Calculated properties

Formula, Symmetry, Method, Result
tetragonal cobalt niobium silicide (Co₄Nb₄Si₇), I4/mmm, GGA-PBE, conventional cell volume (60 atoms) 790.2 Å³
tetragonal Nd-Mn-Re-Pb compound Nd₂MnRePb₂, P4̄m2, GGA-PBEsol, volume of the conventional unit cell (Z = 1) 145.1 Å³
rhombohedral zirconium sulfide (ZrS₂), R3̄m, r2SCAN+rVV10, "unit cell volume (hexagonal axes, 9 atoms) 210.4 Å³"
cubic Li-Ru-Cd compound LiRuCd₂, Fm3̄m, GGA-PBE, unit cell volume (Z = 4) 274.2 Å³
LaNiAl2, Cmmm, GGA-PBEsol, cell volume V 317.1 Å³; number of atoms in the cell 16
rhombohedral CGe₄HfSi₄, R3m, rev-vdW-DF2, "unit cell volume (hexagonal axes, 30 atoms) 583.8 Å³"
Ir4Rh4Ni, I4/mmm, r²SCAN, unit cell volume (Z = 2) 244.9 Å³
tetragonal Sr-Cu-Bi compound SrCuBi, I4₁md, r²SCAN, cell volume 336.4 Å³; number of formula units Z 4
trigonal Al₃P₄Sb, P3m1, GGA-PBEsol, unit cell volume 180.8 Å³; number of atoms in the cell 8
TiIrAuCu, Pmmm, GGA-PBEsol, volume of the unit cell 57.10 Å³; number of formula units Z 1; volume per atom 14.27 Å³
rhombohedral AsIn₄P₂Sb, R3m, GGA-PBEsol, unit-cell volume (hexagonal axes) 678.6 Å³; number of formula units Z 3; volume per atom 28.27 Å³
orthorhombic B₈C₄Mo₇Sc₄V, Amm2, r²SCAN, conventional cell volume (Z = 2) 524.6 Å³
monoclinic AsGa₂InP₂, Cc, GGA-PBEsol, cell volume V 540.7 Å³; number of formula units Z 4
cubic Pd-Mg-Al compound Pd₄Mg₃Al, Im3̄m, EAM (force field), volume of the conventional unit cell (Z = 2) 278.8 Å³; volume per atom 17.43 Å³
ScAlBN3, P3m1, r²SCAN, unit-cell volume 61.39 Å³; number of formula units Z 1
CuScSe2, P3m1, GGA-PBEsol, volume of the unit cell (4 atoms) 81.27 Å³; volume per atom 20.32 Å³
cubic Pd-Ga-Al compound PdGaAl, F4̄3m, vdW-DF3-opt2, conventional cell volume (Z = 4) 207.4 Å³; volume per atom 17.28 Å³
monoclinic Pt-Al compound PtAl₆, C2/m, EAM (force field), cell volume (Z = 2) 221.0 Å³
monoclinic Ag₂S₈TiY₂Zr, C2/m, GGA-PBEsol, cell volume V 613.8 Å³; number of formula units Z 2; volume per atom 21.92 Å³
NbIrRhPt, Pmmm, HSE03, unit-cell volume (4 atoms) 59.02 Å³; volume per atom 14.76 Å³
LaY3O4F4, I4mm, SevenNet-l3i5+D3(BJ) (machine-learned potential), volume of the conventional unit cell (24 atoms) 340.5 Å³
triclinic FeCN₃H₆Se₂, P1̄, r2SCAN+rVV10, unit cell volume 330.7 Å³; number of formula units Z 2
trigonal Mn-Ru-Al compound MnRuAl, P3m1, GGA-PBE, unit cell volume (Z = 2) 79.92 Å³; volume per atom 13.32 Å³
monoclinic Co-In-Sn compound Co₄In₃Sn₃, P2/c, r²SCAN, conventional cell volume (20 atoms) 346.3 Å³
orthorhombic Ti-Nb-Ru-Co compound TiNbRu₄Co₂, Pmm2, GGA-PBEsol, volume of the conventional unit cell 105.1 Å³; number of formula units Z 1
rhombohedral platinum hafnium nitride (Pt₂Hf₇N₆), R3̄m, r²SCAN, "unit-cell volume (hexagonal axes, 45 atoms) 581.9 Å³"
NiTe6O13, R-3, r2SCAN+U, cell volume V (hexagonal axes) 1710 Å³; number of formula units Z 6
anti-Ruddlesden–Popper Ca4As2O, I4/mmm, HSE, conventional cell volume 318.0 Å³; number of atoms in the cell 14
tetragonal ruthenium rhodium indium antimonide (RuRhInSb₄), P4mm, r2SCAN+rVV10, unit cell volume 159.7 Å³; number of formula units Z 1; volume per atom 22.81 Å³
Fe2P-type Pt2Ge, P-62m, "PET-OMATPES (a learned potential that was trained on r2SCAN), at its own relaxed structure and not DFT's", conventional cell volume 139.8 Å³; number of atoms in the cell 9
tetragonal hafnium vanadium nitride (HfV₂N), P4/nmm, SevenNet-l3i5 (machine-learned potential), unit cell volume 105.1 Å³; number of atoms in the cell 8
In3AlP2Sb2, Amm2, PET-OMat-S (machine-learned potential), unit cell volume 944.8 Å³; number of formula units Z 4